Simulation summary

PBEsol+DMFT gives NbW3C4 [Fmm2] an electronic heat capacity coefficient γ of 6.168 mJ/(mol K²). r2SCAN+rVV10 gives In5 Se8 [F-43m, No. 216] an energy above hull of 62 meV/atom, a cohesive energy of 3.27 eV/atom, a states at Fermi level of 0.80 per eV per atom, an unenhanced Sommerfeld coefficient of 24.4 mJ/(mol K²) and a density of 5.77 g/cm³. r2SCAN meta-GGA gives Cu1 F8 Hg2 [C2/m, No. 12] an energy above hull of 26 meV/atom, a cohesive energy of 2.56 eV/atom, a states at Fermi level of 0.19 per eV per atom, an unenhanced Sommerfeld coefficient of 4.8 mJ/(mol K²), a density of 7.19 g/cm³ and a formation energy with spin-orbit coupling of -1.478 eV/atom. r2SCAN+rVV10 predicts that Mn1 O1 Se1 [Pnma, No. 62] has a vibrational entropy (50 K) of 5.4 J/(mol K), a vibrational entropy (100 K) of 18.9 J/(mol K), a vibrational entropy (200 K) of 48.0 J/(mol K), a vibrational entropy (298 K) of 71.1 J/(mol K), a vibrational entropy (600 K) of 118.8 J/(mol K) and a vibrational entropy (1000 K) of 155.7 J/(mol K).